First-principles data

[r2SCAN+rVV10] Ca3MgTe4 (space group Cmmm), (241) surface, ending in Ca2Te2 (out of Ca3MgTe4) over Ca3MgTe4 and, on the other side, ending in CaMgTe2 (out of Ca3MgTe4) over Ca3MgTe4: mean specific surface energy = 0.62 J m-2, average of the principal surface stresses (mean of both faces, tension positive) = 0.5 N/m
[r2SCAN+U+rVV10] monoclinic RbCrI3 (space group C2/c), (001) facet, outermost layer I, subsurface Cr and, on the other side, outermost layer Rb, subsurface 2 I: mean specific surface energy = 0.28 J m-2, offset of the empty surface band minimum below the bulk CBM = 0.20 eV, average of the principal surface stresses (mean of both faces, tension positive) = 0.1 N/m
[DFT-r2SCAN] CuMgZnF6 (space group P42nm), (001) surface, ending in ZnF2 over MgF2 and, on the other side, ending in CuF2 over MgF2: mean specific surface energy = 0.76 J m-2, offset of the empty surface band minimum below the bulk CBM = 0.52 eV, average of the principal surface stresses (mean of both faces, tension positive) = 0.2 N/m
[DFT-r2SCAN] tetragonal Tb2Ni2Sn (space group P4/mbm), (110) facet, outermost layer half a plane of Tb, subsurface 2 Sn and, on the other side, outermost layer half a plane of Tb, subsurface Ni: mean specific surface energy = 1.37 J m-2, average of the principal surface stresses (mean of both faces, tension positive) = 1.0 N/m